DFT results

At the r2SCAN+DMFT at 600 K with a fixed double counting, paramagnetic level, CoBe3 [Fm-3m] (double counting: fixed, bands: r2scan, kelvin: 600) shows a paramagnet's gap by DMFT of 0.0 eV, a mass enhancement by DMFT of 1.25, an electronic heat capacity coefficient γ by DMFT, per formula unit of 4.6 mJ/(mol K²), a paramagnet's largest lasting local moment along one axis by DMFT of 0.11 μB and a largest instantaneous local moment along one axis by DMFT of 1.19 μB.